Simulation summary

NaS [P-6m2]; DFT (r2SCAN); cell volume V (4 atoms): 89.59 Å³
Mn₂Sb₂Sc [P-3m1]; MACE-MPA-0 (machine-learned potential); cell volume V (5 atoms): 110.5 Å³
AgO₄₀Sc₁₅Se₈ [P1]; DFT (r2SCAN); unit cell volume (64 atoms): 881.9 Å³; volume per atom: 13.78 Å³
FeAl2O4 [Fd-3m]; DFT (LDA); cell volume (56 atoms): 520.2 Å³
CaPd3Sb2 [C2/m]; DFT (r2SCAN); volume of the conventional unit cell: 484.6 Å³; number of formula units Z: 4
CuTa [P2₁/m]; DFT (PBEsol) (remark: doubtful: it relaxed to a cell whose proportions differ from the given one's by over 8%); cell volume: 58.22 Å³; number of atoms in the cell: 4
2H-SnS2 [P-3m1]; PET-OMat-S+D3(BJ) (machine-learned potential); conventional cell volume: 67.82 Å³; number of atoms in the cell: 3
Cl₂FORu [Immm]; r²SCAN+rVV10; cell volume: 806.4 Å³; number of atoms in the cell: 40; volume per atom: 20.16 Å³
AuI₂K [C2/m]; optB88-vdW (remark: doubtful: it relaxed to a cell whose proportions differ from the given one's by over 8%); cell volume V (Z = 2): 416.9 Å³; volume per atom: 52.12 Å³
AlCo₂Fe [Fm-3m]; DFT (PBEsol); unit cell volume (Z = 4): 177.8 Å³
LiCuC2 [P4/mmm]; SevenNet-l3i5 (machine-learned potential); unit cell volume: 54.18 Å³; number of formula units Z: 1
Ga₂S₂Se₂Sr [Cccm]; PET-OMat-S (machine-learned potential); cell volume V (28 atoms): 735.2 Å³
Au2Si [Cmc21]; DFT (r2SCAN); conventional cell volume: 220.2 Å³; number of atoms in the cell: 12
Bi₂Ca₃O₁₄V₃ [P-1]; DFT (r2SCAN); volume of the conventional unit cell (44 atoms): 598.8 Å³
GeLaPt₃ [P4mm]; OFR2; volume of the unit cell: 95.02 Å³; number of atoms in the cell: 5
Ag₂MgSe₄ [I4₁/a]; PET-OMAD-S (machine-learned potential); unit-cell volume (28 atoms): 616.9 Å³